Computed values

formula  space group  functional  result
Al2Cs2O7Sb2  P-3m1  DFT-PBEsol  conventional cell volume 251.6 Å³; number of formula units Z 1; volume per atom 19.35 Å³
Br4PbSr  P-1  r2SCAN+rVV10  cell volume 394.7 Å³; number of atoms in the cell 12